Computed values

formula; symmetry; system; method; near-Fermi-level density of states (DOS, window half-width ≈ 0.4 eV) [states/eV per atom]
NbCr4Ga; F-43m; -; AM05; 0.644
BaLaSb; I4/mmm; neutral N interstitial (N_i), simulation box of 30 atoms; r²SCAN+SOC; 0.991